Cu<sub>3</sub>Sn(021) (Pmmn)/GeSb<sub>2</sub>Te<sub>4</sub>(0001) (R-3m); r²SCAN+rVV10; minimum atom–atom distance between film and substrate: 2.69 angstrom
P63/mmc Nb2AlC(0001) on P63/mmc MoTe2(0001); r²SCAN+rVV10; minimum atom–atom distance between film and substrate: 2.85 angstrom; interface dipole (ID): 0.52 eV